Simulation summary

SnPbMgSe₃ (P3m1), in the unit cell of MgPbSnS₃
functional: MACE-MPA-0 (machine-learned potential)
VRH shear modulus G: 27.24 GPa
Hill-averaged Young's modulus: 73.48 GPa
C11: 112.2 GPa
C12: 49.82 GPa
C13: 74.51 GPa
C33: 112.9 GPa